Calculated properties

- Pd₃Hf₅ in P4/mmm, He interstitial defect (Heᵢ): r2SCAN meta-GGA E_b of one added He atom -2.69 eV, ΔM_tot of the cell on adding one He atom 0.00 μB